DFT results

Calculations on a sulfur monovacancy in alpha-GeS with r2SCAN+rVV10 with HSE06 band edges (remark: further charges may be stable) yield a luminescence band width at 300 K for capture of a hole by the defect with charge -1 of 0.37 eV. Calculations on Ga7Sn in I4/mmm, No. 139 with r2SCAN meta-GGA yield a tin electric field gradient (Vzz) of 8.81 ×10²¹ V/m² and an asymmetry parameter η of the Sn EFG tensor of 0.00. Calculations on mobile holes (h⁺) in rhombohedral AgSbTe2 with r2SCAN with spin–orbit coupling (remark: The undoped crystal's own electrons and holes change the coefficient by 10 μV/K or more up to 10²¹ per cm³ at 300 K, up to 10²¹ at 600 K and up to 10²¹ at 900 K, and the second set's often at heavier doping and lower temperature too. Those values hang on the overlap, and on giving electrons and holes the same relaxation time. r2SCAN can close a real gap. HSE06 gives these bands no gap) yield a Seebeck coefficient at 300 K and a carrier concentration of 1e+18 cm⁻³ of 21 uV/K, a Seebeck coefficient at 300 K and a carrier concentration of 1e+19 cm⁻³ of 21 uV/K, a Seebeck coefficient at 300 K and a carrier concentration of 1e+20 cm⁻³ of 23 uV/K and a Seebeck coefficient at 300 K and a carrier concentration of 1e+21 cm⁻³ of 21 uV/K. Calculations on Rb2ZnGe in Cmcm, No. 63 with r2SCAN shifted to the HSE06 gap yield a calculated offset of the absorption onset above the band gap of 0.24 eV, a lowest photon energy with direct absorption coefficient α_dir ≥ 10 μm⁻¹ of 1.75 eV, an α_direct at λ = 589 nm of 41 per μm and a theoretical maximum power conversion efficiency of a 0.5 μm thick solar cell from direct absorption of 19.9 %.